{"compound": "Ni₅Ge", "space_group": "C2/m, monoclinic", "system": "ε_biax = -1% in the (100) plane", "method": "r2SCAN meta-GGA", "longest distance from Ni to its first shell of neighbours [Å]": 2.501, "strain normal to the (100) plane [%]": 0.867}
{"compound": "AlNi", "space_group": "C2/m, monoclinic", "system": "ε_biax = -3% in the (001) plane", "method": "r2SCAN meta-GGA", "longest distance from Ni to its first shell of neighbours [Å]": 2.773, "strain normal to the (001) plane [%]": 2.292}